Simulation summary

| Compound | Symmetry | System | Theory | Remark | Result |
|---|---|---|---|---|---|
| YBiV2O8 | I-4m2 | - | mBEEF | - | E_form -2.71 eV/atom |
| CuGaTe2 (copper gallium ditelluride) | R3m | - | r2SCAN + SOC | The undoped crystal's own electrons and holes change the coefficient by 10 μV/K or more up to 10²⁰ per cm³ at 300 K, up to 10²¹ at 600 K and up to 10²¹ at 900 K, and the second set's often at heavier doping and lower temperature too. Those values, of which some even have their sign reversed, hang on the overlap, and on giving electrons and holes the same relaxation time. r2SCAN can close a real gap. HSE06 gives these bands no gap | thermoelectric power of the undoped crystal parallel to the a axis at room temperature -3 μV K⁻¹; thermoelectric power of the undoped crystal parallel to the a axis at 600 K -23 μV K⁻¹; thermoelectric power of the undoped crystal parallel to the a axis at 900 K -34 μV K⁻¹; Seebeck tensor component Scc at room temperature without doping -41 μV K⁻¹; Seebeck tensor component Scc at 600 K without doping -78 μV K⁻¹; Seebeck tensor component Scc at 900 K without doping -103 μV K⁻¹ |
| Mg3NiAg2 intermetallic | P4/mmm | - | r²SCAN | - | elastic constant C11 102 GPa; elastic constant C12 64.4 GPa; elastic constant C13 66.6 GPa; elastic constant C33 91.4 GPa; elastic constant C44 61.1 GPa; elastic constant C66 51.7 GPa |
| AcAlPuO6 | P312 | - | r2SCAN+U | - | principal component of the electric field gradient at the oxygen site 3.10 ×10²¹ V/m²; EFG asymmetry (O) 0.99; O quadrupolar coupling constant CQ (absolute value) 1.92 MHz; maximum oxygen nuclear quadrupole resonance (NQR) frequency 0.508 MHz |
| Ta4VMn5 | P4/mmm | - | r2SCAN+rVV10 | - | calculated electronic band gap 0.00 eV |
| LiPtBe4 intermetallic | F-43m | - | r²SCAN | - | number of electrons per f.u. not assigned to any atom 3.20 |
| ZrTa2Ru3 intermetallic | P4/mmm | - | r²SCAN | - | resistivity × MFP, worst axis 23.2 ×10⁻¹⁶ Ω m² |
| rutile titanium(IV) oxide | P4_2/mnm | interstitial sodium atom, in the growth limit that most favours this defect | r2SCAN with HSE06 band edges | further charges may be stable | ΔEf(q = +1) with the Fermi energy at the VBM -0.07 eV; ΔEf(q = 0) with the Fermi energy at the VBM 3.16 eV |
| La2Ir12P7 | P-6 | 193Ir Mössbauer spectrum | r²SCAN | - | average Mössbauer isomer shift (IS) referenced to iridium metal -0.95 mm/s |
| non-crystalline (SnO2)0.611(Al2O3)0.243(In2O3)0.146 | - | - | r2SCAN+rVV10 | a learned potential made the glass | ρ 5.61 g cm⁻³ |
| scandium titanium tin carbide (ScTiSnC) | P6_3mc | - | r²SCAN | - | E_form -0.79 eV/atom |
| Y5Ga6 intermetallic | Cmmm | - | r²SCAN | - | resistivity × MFP, worst axis 58.2 ×10⁻¹⁶ Ω m²; degree of transport spin polarisation 13 % |